Task: estimate the r²SCAN+rVV10 result for HfS2 (R-3m).
Answer: percent change in lattice parameter a per 1% change in volume 0.12 and linear strain along c (%) per 1% increase in volume 0.77

Task: estimate the DFT (r2SCAN) result for strontium gallium selenide (SrGa2Se4) (#66).
Answer: square root of the 1D mean-square displacement of Ga at 0 K 4.4 pm, square root of the 1D mean-square displacement of Ga at 300 K 10.6 pm, square root of the 1D mean-square displacement of Se at 0 K 4.4 pm, square root of the 1D mean-square displacement of Se at 300 K 10.7 pm, square root of the 1D mean-square displacement of Sr at 0 K 4.8 pm and square root of the 1D mean-square displacement of Sr at 300 K 12.0 pm

Task: estimate the r²SCAN+rVV10 result for Rb8Pt3O8 (C2/m).
Answer: heat of formation -1.14 eV per atom

Task: estimate the DFT (r2SCAN) result for Be2GeON2 (#36).
Answer: calculated E_g 4.36 eV

Task: estimate the DFT (r2SCAN) result for the (112) face of cesium silver bismuth fluoride (CsAg7Bi8F32) (#44).
Answer: surface energy per unit area 0.30 J m⁻²

Task: estimate the DFT (r2SCAN) result for Hf4NiC2 (Cmcm).
Answer: interband ε_2 averaged over 800–2500 nm 30

Task: estimate the hybrid DFT (HSE06) result for CoLaBN (#129).
Answer: average DOS within approximately ±0.2 eV of the Fermi level 0.131 states/eV per atom

Task: estimate the r²SCAN+rVV10 result for SrHPO3·H2O (#14).
Answer: elastic modulus c46 -6.2 GPa

Q: What does DFT (r2SCAN) give for cobalt silicide (Co5Si) (#123)?
A: The interband ε_2 at 0.5 eV is 58, the interband ε_2 at 0.75 eV is 54, the interband ε_2 at 1 eV is 36, the interband ε_2 at 1.25 eV is 30, the interband ε_2 at 1.5 eV is 28 and the interband ε_2 at 2 eV is 20.

Task: estimate the DFT (r2SCAN) result for ZrNiIrSn (F-43m).
Answer: density of states at the Fermi level 0.72 per eV per atom

Q: What does DFT (r2SCAN) give for intermetallic CaPd2In2 (#129)?
A: The density of states at the Fermi level is 0.45 per eV per atom.

Task: estimate the r²SCAN with spin–orbit coupling result for rutile PtO2 (#136) (remark: The undoped crystal's own electrons and holes change the coefficient by 10 μV/K or more up to 10²¹ per cm³ at 300 K, up to 10²¹ at 600 K and up to 10²¹ at 900 K, and the second set's often at heavier doping and lower temperature too. Those values, of which some even have their sign reversed, hang on the overlap, and on giving electrons and holes the same relaxation time. r2SCAN can close a real gap. HSE06 gives these bands a gap of 0.74 eV).
Answer: intrinsic σ/τ at 300 K 47 ×10¹⁸ per Ω m s, intrinsic σ/τ at 600 K 53 ×10¹⁸ per Ω m s and intrinsic σ/τ at 900 K 66 ×10¹⁸ per Ω m s

Q: What does r²SCAN+rVV10 with HSE06 band edges give for I-43m Ca4Al6O13(100) on top of I-4m2 KGa3(112)?
A: The E_v(Ca4Al6O13) - E_v(KGa3) is -4.51 eV and the E_c(Ca4Al6O13) - E_c(KGa3) is 0.57 eV.

Task: estimate the DFT (r2SCAN) result for NaZnPO4 (P21/c).
Answer: α_e 2.66, electron polaron stabilization energy 155 meV, m*_pol (electron) 0.85 mₑ and average ħω_LO 56 meV

Q: What does HSE06 with spin–orbit coupling give for holes in Nb2O5 (P21/m)?
A: The thermopower at 300 K for a doping level of 1e+18 cm⁻³ is 669 μV/K, the thermopower at 300 K for a doping level of 1e+19 cm⁻³ is 471 μV/K, the thermopower at 300 K for a doping level of 1e+20 cm⁻³ is 279 μV/K and the thermopower at 300 K for a doping level of 1e+21 cm⁻³ is 132 μV/K.

Task: estimate the r²SCAN+rVV10 with HSE06 band edges result for Cmcm TlI(010) on top of P63/mmc MoTe2(0001).
Answer: E_v(TlI) - E_v(MoTe2) -0.199 eV and E_c(TlI) - E_c(MoTe2) 0.843 eV